HSEsol gives La<sub>2</sub>BiTe in #47 (remark: doubtful: it includes the strain energy of another functional's geometry) an E − E(I41/amd ordering) of 0.767 meV/atom.